Computed values

r2SCAN gives MgZr$_{2}$Pt (P4mm) a C$_{11}$ of 165 GPa, a C$_{12}$ of 74.7 GPa, a C$_{13}$ of 78.0 GPa, a C$_{33}$ of 107 GPa, a C$_{44}$ of 66.3 GPa and a C$_{66}$ of 55.5 GPa.

r2SCAN predicts that Fe3B (Cmcm) has a C$_{44}$ of 109 GPa, a C$_{55}$ of 173 GPa and a C$_{66}$ of 130 GPa.